Calculated properties

TaPd₄Cu (space group C2/m, monoclinic) was studied in r2SCAN meta-GGA, where its volume of the conventional unit cell (12 atoms) equals 176.8 Å³.
W₂OsTe₄ (space group P1̄, triclinic) was studied in r2SCAN meta-GGA, where its conventional cell volume equals 364.4 Å³ and its number of atoms in the cell equals 14.
Within r2SCAN+rVV10, Rb2Te2 (space group P2/m) is found to have a unit cell volume (12 atoms) of 464.9 Å³ and a volume per atom of 38.74 Å³.
WMo (space group C2/m, monoclinic) was studied in PET-OMAD-S (machine-learned potential), where its unit cell volume equals 248.5 Å³ and its number of formula units Z equals 8.
Within DFT (PBEsol), Ag₇Au₂Cu (space group Pm, monoclinic) is found to have a cell volume V of 162.2 Å³ and a number of formula units Z of 1.
Ag₁₀P₂S₈I₃Cl (space group Cm, monoclinic) was studied in DFT (PBEsol), where its unit cell volume equals 1065 Å³ and its number of formula units Z equals 2.
PtAgSn₆ (space group R3̄, rhombohedral) was studied in vdW-DF3-opt2, where its unit-cell volume (hexagonal axes) equals 610.8 Å³ and its number of formula units Z equals 3.
Within optB88-vdW, Ta₂NbSe₆H₃ (space group Cm, monoclinic) is found to have a cell volume (Z = 2) of 417.8 Å³ and a volume per atom of 17.41 Å³.
Within HSE06 hybrid DFT, BaMgPt₂Zn (space group I4̄m2, tetragonal) is found to have a volume of the unit cell of 219.0 Å³, a number of formula units Z of 2 and a volume per atom of 21.90 Å³.
LaAu₄In₂ (space group I4/mmm, tetragonal) was studied in r2SCAN+SOC, where its cell volume V equals 293.9 Å³ and its number of atoms in the cell equals 14.
Within r2SCAN meta-GGA, CsRb₃Tl₂Ag₂Te₄ (space group Pm, monoclinic) is found to have a unit cell volume of 468.9 Å³ and a number of formula units Z of 1.
half-Heusler LuNiSb (space group F4̄3m, cubic) was studied in r2SCAN meta-GGA, where its volume of the conventional unit cell (Z = 4) equals 240.9 Å³ and its volume per atom equals 20.08 Å³.
In2S (space group R-3m) was studied in r2SCAN+rVV10, where its cell volume V (hexagonal axes) equals 443.0 Å³ and its number of formula units Z equals 6.
CaYNiTaO₆ (space group P2₁, monoclinic) was studied in r2SCAN+U, where its volume of the unit cell (20 atoms) equals 234.4 Å³.
Within r2SCAN meta-GGA, Cs₂LiAlCl₆ (space group Fm3̄m, cubic) is found to have a volume of the conventional unit cell of 1031 Å³ and a number of atoms in the cell of 40.
Nb2SnC MAX phase (space group P63/mmc) was studied in r2SCAN meta-GGA, where its cell volume equals 127.4 Å³ and its number of formula units Z equals 2.
Cd3HgSTe3 (space group Pm) was studied in DFT (PBEsol), where its volume of the conventional unit cell equals 252.7 Å³ and its number of formula units Z equals 1.
Within r2SCAN+U+rVV10, GeMoO₅ (space group P2/c, monoclinic) is found to have a volume of the conventional unit cell (Z = 4) of 339.4 Å³.
Within DFT (PBEsol), TiRu2PtAl2 (space group Cmmm) is found to have a unit cell volume (Z = 2) of 165.3 Å³ and a volume per atom of 13.77 Å³.
Within r2SCAN+SOC, SrLiSF (space group P4/nmm, tetragonal) is found to have a cell volume of 140.0 Å³ and a number of atoms in the cell of 8.
Zn₄ZrP₂Sb₂ (space group P4/mmm, tetragonal) was studied in DFT-LDA, where its conventional cell volume equals 183.9 Å³, its number of atoms in the cell equals 9 and its volume per atom equals 20.43 Å³.
Within HSE06 hybrid DFT, PdCuAsS (space group P4/nmm, tetragonal) is found to have a conventional cell volume of 168.5 Å³ and a number of atoms in the cell of 8.
Within HSE06 hybrid DFT, TaNb2HfN4 (space group Pmm2) is found to have a cell volume V (Z = 1) of 87.57 Å³ and a volume per atom of 10.95 Å³.
AlSiP (space group Cm, monoclinic) was studied in MACE-MPA-0 (machine-learned potential), where its unit cell volume (Z = 4) equals 249.4 Å³.